First-principles data

| Formula | Space group | Case | Method | Remark | Result |
|---|---|---|---|---|---|
| Be₂SeS | I4̄2d, tetragonal | substitutional N on the Se site (N_Se), at the chemical potential limit most favorable to the defect | r2SCAN with HSE06 band edges | - | defect formation energy at mid-gap 1.12 eV |
| MnNi₃Al₂ | P4/mmm, tetragonal | - | DFT (PBEsol) | - | net magnetization 0.70 Bohr magnetons per atom |
| VWMo | P3m1, trigonal | (101̄1) slab | r2SCAN meta-GGA | - | surface energy 3.61 J m⁻² |
| Ba₂ZnO₃ | P3̄m1, trigonal | - | DD-r2SCANH | - | calculated energy band gap 4.07 eV |
| GdBi2O4I | P4/mmm | - | r2SCAN meta-GGA | - | Gd 5d orbital occupancy per atom 1.1; occupied Gd 5d band center relative to the valence band maximum -3.23 eV; Gd 4f orbital occupancy per atom 7.1; occupied Gd 4f band center relative to the valence band maximum -2.81 eV; Bi 6s orbital occupancy per atom 1.7; occupied Bi 6s band center relative to the valence band maximum -8.65 eV |
| RaAg₂SiS₄ | I222, orthorhombic | - | HSE06 hybrid DFT | - | calculated energy band gap 2.03 eV |
| Pr₂Co₃Ge₅ | Ibam, orthorhombic | - | r2SCAN meta-GGA | - | ρλ figure of merit along the worst transport axis 24.5 ×10⁻¹⁶ Ω m²; current spin polarisation P 23 % |
| Hf2VC3 | Immm | - | r2SCAN meta-GGA | - | calculated energy band gap 0.00 eV |
| Cs₃Rb₄AgF₈ | C2/m, monoclinic | - | HSE06 hybrid DFT | - | calculated energy band gap 4.94 eV |
| Ca₂FeAl₂Si₃O₁₂(OH) | P2₁/m, monoclinic | - | r2SCAN+U | - | elastic constant C11 200 GPa; elastic constant C12 89.2 GPa; elastic constant C13 57.4 GPa; elastic constant C22 258 GPa; elastic constant C23 60.4 GPa; elastic constant C33 221 GPa |
| Au₃Sb₂F₁₈ | P2₁/c, monoclinic | - | r2SCAN+rVV10 | without LO-TO splitting | maximum zone-center phonon frequency (no LO-TO splitting) 692 1/cm |
| Pu₂ClF₄ | R3̄m, rhombohedral | - | r2SCAN meta-GGA | - | magnetization 1.11 T; spin polarization at E_F 100 % |
| Al₂Si₂O₇ | C2/m, monoclinic | - | r2SCAN meta-GGA | - | frequency ω of the strongest infrared-active mode 917 1/cm; highest infrared intensity among the vibrational modes 1545 km/mol; IR intensity summed over all modes 9513 km/mol; max. polar LO freq. 1354 1/cm |
| Mg₃Sn(CO₃)₄ | R32, rhombohedral | p-type carriers | HSE06+SOC | The holes are so heavy that they may hop rather than move in bands, which the calculation assumes | thermopower at 600 K for a doping level of 1e+18 cm⁻³ 798 μV K⁻¹; thermopower at 600 K for a doping level of 1e+19 cm⁻³ 599 μV K⁻¹; thermopower at 600 K for a doping level of 1e+20 cm⁻³ 401 μV K⁻¹; thermopower at 600 K for a doping level of 1e+21 cm⁻³ 200 μV K⁻¹ |
| Sc₅Ir₄Pd | P4/mmm, tetragonal | - | optB86b-vdW | - | electronic density of states near the Fermi level (within about 0.2 eV) 0.310 states/eV per atom |
| SrMgGe3 | Cmcm | - | r2SCAN meta-GGA | - | Im ε_inter at ħω = 3 eV 18; Im ε_inter at ħω = 5 eV 6.7 |